Simulation summary

Within r²SCAN, HfRuIrIn [F-43m] (remark: metallic, and in good metals electrons carry most of the heat) is found to have an electronic thermal conductivity by Wiedemann Franz at 300 K of 52 W/(m K), a bulk over shear modulus of 1.92, a longitudinal sound speed of 4.98 km/s, a transverse sound speed of 2.76 km/s, a mean sound speed of 3.08 km/s, a Debye temperature of 359 K and a minimum lattice thermal conductivity of 0.90 W/(m K).
Within r²SCAN, Au₄V [I4/m] (300 K) (remark: metallic, and in good metals electrons carry most of the heat; the lattice part leaves out scattering by electrons, so may be too high) is found to have an electronic thermal conductivity by Wiedemann Franz at 300 K (PBEsol) of 15 W/(m K), a lattice thermal conductivity of 2.2 W/(m K), an isotopically pure lattice thermal conductivity of 2.2 W/(m K), a lattice thermal conductivity in 100 nm grains of 1.7 W/(m K), a lattice thermal diffusivity of 0.93 mm²/s, an isochoric heat capacity of 2.37 MJ/(m³ K) and a heat capacity weighted anharmonic linewidth percent of frequency of 2.7.
Within r²SCAN, PtPd₃ [Cmmm] (remark: metallic, and in good metals electrons carry most of the heat) is found to have an electronic thermal conductivity by Wiedemann Franz at 300 K of 66 W/(m K), a bulk over shear modulus of 3.38, a longitudinal sound speed of 4.47 km/s, a transverse sound speed of 2.06 km/s, a mean sound speed of 2.32 km/s, a Debye temperature of 280 K and a minimum lattice thermal conductivity of 0.78 W/(m K).
CuRh₂Y₂Si₃ [Amm2] was studied in r²SCAN (remark: metallic, and in good metals electrons carry most of the heat), where its electronic thermal conductivity by Wiedemann Franz at 300 K equals 30 W/(m K), its bulk over shear modulus equals 1.62, its longitudinal sound speed equals 6.31 km/s, its transverse sound speed equals 3.67 km/s, its mean sound speed equals 4.07 km/s, its Debye temperature equals 471 K and its minimum lattice thermal conductivity equals 1.1 W/(m K).
Hf₆CN₅ [C2/m] was studied in r²SCAN (remark: metallic, and in good metals electrons carry most of the heat), where its electronic thermal conductivity by Wiedemann Franz at 300 K equals 44 W/(m K), its bulk over shear modulus equals 1.55, its longitudinal sound speed equals 6.12 km/s, its transverse sound speed equals 3.61 km/s, its mean sound speed equals 4.00 km/s, its Debye temperature equals 523 K and its minimum lattice thermal conductivity equals 1.4 W/(m K).
Within r²SCAN, Ag₂PdMg₃ [P4/mmm] (remark: metallic, and in good metals electrons carry most of the heat) is found to have an electronic thermal conductivity by Wiedemann Franz at 300 K of 170 W/(m K), a bulk over shear modulus of 2.34, a longitudinal sound speed of 4.42 km/s, a transverse sound speed of 2.31 km/s, a mean sound speed of 2.58 km/s, a Debye temperature of 298 K and a minimum lattice thermal conductivity of 0.75 W/(m K).
Within r2SCAN+U, PtCoO₂ delafossite (remark: metallic, and in good metals electrons carry most of the heat) is found to have an electronic thermal conductivity by Wiedemann Franz at 300 K (r2SCAN) of 190 W/(m K), a bulk over shear modulus of 2.20, a longitudinal sound speed of 6.03 km/s, a transverse sound speed of 3.21 km/s, a mean sound speed of 3.59 km/s, a Debye temperature of 491 K and a minimum lattice thermal conductivity of 1.5 W/(m K).
Within r²SCAN, GaAg₂SrGe [I4mm] (remark: metallic, and in good metals electrons carry most of the heat) is found to have an electronic thermal conductivity by Wiedemann Franz at 300 K of 44 W/(m K), a bulk over shear modulus of 2.22, a longitudinal sound speed of 3.94 km/s, a transverse sound speed of 2.09 km/s, a mean sound speed of 2.33 km/s, a Debye temperature of 249 K and a minimum lattice thermal conductivity of 0.58 W/(m K).
Within r²SCAN, β-Ta [P4̄2₁m] (300 K) (remark: metallic, and in good metals electrons carry most of the heat; the lattice part leaves out scattering by electrons, so may be too high) is found to have an electronic thermal conductivity by Wiedemann Franz at 300 K of 3.7 W/(m K), a lattice thermal conductivity of 8.2 W/(m K), an isotopically pure lattice thermal conductivity of 8.2 W/(m K), a lattice thermal conductivity in 100 nm grains of 5.3 W/(m K), a lattice thermal diffusivity of 3.8 mm²/s, an isochoric heat capacity of 2.17 MJ/(m³ K) and a heat capacity weighted anharmonic linewidth percent of frequency of 0.37. When Ta (bcc, Im-3m) is measured, the thermal conductivity is 57.5 W/(m K) (300 K).
Mg3PtAl3Ge2 [P-62m] was studied in r²SCAN (remark: metallic, and in good metals electrons carry most of the heat), where its electronic thermal conductivity by Wiedemann Franz at 300 K equals 57 W/(m K), its bulk over shear modulus equals 1.81, its longitudinal sound speed equals 5.45 km/s, its transverse sound speed equals 3.07 km/s, its mean sound speed equals 3.42 km/s, its Debye temperature equals 392 K and its minimum lattice thermal conductivity equals 0.96 W/(m K).
Al₉Pt₃Ca₂ [Cmcm] was studied in r²SCAN (remark: metallic, and in good metals electrons carry most of the heat), where its electronic thermal conductivity by Wiedemann Franz at 300 K equals 37 W/(m K), its bulk over shear modulus equals 1.37, its longitudinal sound speed equals 6.03 km/s, its transverse sound speed equals 3.67 km/s, its mean sound speed equals 4.05 km/s, its Debye temperature equals 470 K and its minimum lattice thermal conductivity equals 1.1 W/(m K).
SnNbZrC [P3̄m1] was studied in r²SCAN (remark: metallic, and in good metals electrons carry most of the heat), where its electronic thermal conductivity by Wiedemann Franz at 300 K equals 31 W/(m K), its bulk over shear modulus equals 1.71, its longitudinal sound speed equals 5.79 km/s, its transverse sound speed equals 3.32 km/s, its mean sound speed equals 3.69 km/s, its Debye temperature equals 428 K and its minimum lattice thermal conductivity equals 1.0 W/(m K).
LaRh2Zn2B [P4/mmm] was studied in r²SCAN (remark: metallic, and in good metals electrons carry most of the heat), where its electronic thermal conductivity by Wiedemann Franz at 300 K equals 36 W/(m K), its bulk over shear modulus equals 1.65, its longitudinal sound speed equals 5.43 km/s, its transverse sound speed equals 3.14 km/s, its mean sound speed equals 3.49 km/s, its Debye temperature equals 409 K and its minimum lattice thermal conductivity equals 1.0 W/(m K).
Ru₇Ta [P6̄m2] was studied in r²SCAN (remark: metallic, and in good metals electrons carry most of the heat), where its electronic thermal conductivity by Wiedemann Franz at 300 K equals 31 W/(m K), its bulk over shear modulus equals 1.93, its longitudinal sound speed equals 6.34 km/s, its transverse sound speed equals 3.51 km/s, its mean sound speed equals 3.91 km/s, its Debye temperature equals 483 K and its minimum lattice thermal conductivity equals 1.3 W/(m K).
alpha-Nb₂C [Pnma] (300 K) was studied in r²SCAN (remark: metallic, and in good metals electrons carry most of the heat; the lattice part leaves out scattering by electrons, so may be too high), where its electronic thermal conductivity by Wiedemann Franz at 300 K equals 20 W/(m K), its lattice thermal conductivity equals 100 W/(m K), its isotopically pure lattice thermal conductivity equals 100 W/(m K), its lattice thermal conductivity in 100 nm grains equals 37 W/(m K), its lattice thermal diffusivity equals 45 mm²/s, its isochoric heat capacity equals 2.32 MJ/(m³ K) and its heat capacity weighted anharmonic linewidth percent of frequency equals 0.086. When Nb2C (hcp, P63/mmc) is measured, the thermal conductivity is 17 W/(m K) (296 K).
Within r²SCAN, MgRhPdZn [F-43m] (remark: metallic, and in good metals electrons carry most of the heat) is found to have an electronic thermal conductivity by Wiedemann Franz at 300 K of 150 W/(m K), a bulk over shear modulus of 2.19, a longitudinal sound speed of 5.20 km/s, a transverse sound speed of 2.77 km/s, a mean sound speed of 3.10 km/s, a Debye temperature of 381 K and a minimum lattice thermal conductivity of 1.0 W/(m K).
Within r²SCAN, Ga₂ZnHf [P4/mmm] (remark: metallic, and in good metals electrons carry most of the heat) is found to have an electronic thermal conductivity by Wiedemann Franz at 300 K of 87 W/(m K), a bulk over shear modulus of 1.62, a longitudinal sound speed of 4.63 km/s, a transverse sound speed of 2.70 km/s, a mean sound speed of 2.99 km/s, a Debye temperature of 352 K and a minimum lattice thermal conductivity of 0.87 W/(m K).
Within r²SCAN, Ni₂GeSi [P2₁/m] (remark: metallic, and in good metals electrons carry most of the heat) is found to have an electronic thermal conductivity by Wiedemann Franz at 300 K of 70 W/(m K), a bulk over shear modulus of 2.06, a longitudinal sound speed of 6.11 km/s, a transverse sound speed of 3.32 km/s, a mean sound speed of 3.70 km/s, a Debye temperature of 473 K and a minimum lattice thermal conductivity of 1.3 W/(m K).
Cu₃Ni₂Y [P6/mmm] was studied in r²SCAN (remark: metallic, and in good metals electrons carry most of the heat), where its electronic thermal conductivity by Wiedemann Franz at 300 K equals 77 W/(m K), its bulk over shear modulus equals 2.23, its longitudinal sound speed equals 5.34 km/s, its transverse sound speed equals 2.83 km/s, its mean sound speed equals 3.16 km/s, its Debye temperature equals 392 K and its minimum lattice thermal conductivity equals 1.1 W/(m K).
Within r2SCAN+rVV10, Nb3Te4 [P63/m] (remark: metallic, and in good metals electrons carry most of the heat) is found to have an electronic thermal conductivity by Wiedemann Franz at 300 K (r2SCAN) of 1.6 W/(m K), a bulk over shear modulus of 1.61, a longitudinal sound speed of 4.10 km/s, a transverse sound speed of 2.39 km/s, a mean sound speed of 2.65 km/s, a Debye temperature of 266 K and a minimum lattice thermal conductivity of 0.56 W/(m K).
MnFeB2 [Amm2] was studied in r²SCAN (remark: metallic, and in good metals electrons carry most of the heat), where its electronic thermal conductivity by Wiedemann Franz at 300 K (PBEsol) equals 33 W/(m K), its bulk over shear modulus equals 1.28, its longitudinal sound speed equals 8.59 km/s, its transverse sound speed equals 5.32 km/s, its mean sound speed equals 5.87 km/s, its Debye temperature equals 863 K and its minimum lattice thermal conductivity equals 2.6 W/(m K).
Within r²SCAN, Pt2Ag [P-3m1] (remark: metallic, and in good metals electrons carry most of the heat) is found to have an electronic thermal conductivity by Wiedemann Franz at 300 K of 83 W/(m K), a bulk over shear modulus of 3.46, a longitudinal sound speed of 4.05 km/s, a transverse sound speed of 1.85 km/s, a mean sound speed of 2.09 km/s, a Debye temperature of 248 K and a minimum lattice thermal conductivity of 0.69 W/(m K).
Within r²SCAN, AuNb₂ [P4/nmm] (remark: metallic, and in good metals electrons carry most of the heat) is found to have an electronic thermal conductivity by Wiedemann Franz at 300 K of 25 W/(m K), a bulk over shear modulus of 4.83, a longitudinal sound speed of 4.48 km/s, a transverse sound speed of 1.80 km/s, a mean sound speed of 2.04 km/s, a Debye temperature of 233 K and a minimum lattice thermal conductivity of 0.66 W/(m K).
Within r²SCAN, TiZrN₂ [P4/mmm] (300 K) (remark: metallic, and in good metals electrons carry most of the heat; the lattice part leaves out scattering by electrons, so may be too high) is found to have an electronic thermal conductivity by Wiedemann Franz at 300 K of 29 W/(m K), a lattice thermal conductivity of 22 W/(m K), an isotopically pure lattice thermal conductivity of 23 W/(m K), a lattice thermal conductivity in 100 nm grains of 12 W/(m K), a lattice thermal diffusivity of 7.3 mm²/s, an isochoric heat capacity of 2.97 MJ/(m³ K) and a heat capacity weighted anharmonic linewidth percent of frequency of 1.8.